Computed values

Formula & Space group & Method & Energy above hull [meV/atom] & Density [g/cm³] \\
\hline
CaFe$_3$Si$_4$O$_{12}$ & C2 & r²SCAN+U & 7 & 3.80 \\